We ran MACE-MPA-0 (machine-learned potential) on rhombohedral B2Al5As4Sb3 (space group R3m) and found that its C44 is 26.47 GPa, its Poisson's ratio νH in the Hill approximation is 0.328, its estimated Vickers hardness (empirical correlation) is 4.313 GPa, its polycrystalline longitudinal sound velocity is 5.136 km/s, its S-wave velocity of the polycrystalline material is 2.598 km/s and its Debye temperature ΘD from the average sound velocity is 304.8 K. When hexagonal Sc2Co3In (space group P63/mmc) is calculated with r²SCAN (remark: doubtful), the C44 is 12.67 GPa, the maximum phonon frequency at Γ (simulation cell) is 284.6 1/cm, the Poisson's ratio νH in the Hill approximation is 0.368, the polycrystalline longitudinal sound velocity is 4.850 km/s, the S-wave velocity of the polycrystalline material is 2.215 km/s and the Debye temperature ΘD from the average sound velocity is 295.3 K. When IrPtCuAl (space group F-43m) is calculated with N12, the C44 is 114.5 GPa, the Poisson's ratio νH in the Hill approximation is 0.346, the polycrystalline longitudinal sound velocity is 4.673 km/s, the S-wave velocity of the polycrystalline material is 2.270 km/s and the Debye temperature ΘD from the average sound velocity is 320.2 K. We ran SevenNet-l3i5 (machine-learned potential) on trigonal Ni3Au2CuSn6 (space group P-31m) and found that its C44 is 28.84 GPa, its Poisson's ratio νH in the Hill approximation is 0.383, its polycrystalline longitudinal sound velocity is 3.568 km/s, its S-wave velocity of the polycrystalline material is 1.555 km/s and its Debye temperature ΘD from the average sound velocity is 193.6 K.